Stillinger-Weber (force field) gives CdSe [Pmmn] a unit cell volume of 388.3 Å³ and a number of atoms in the cell of 12.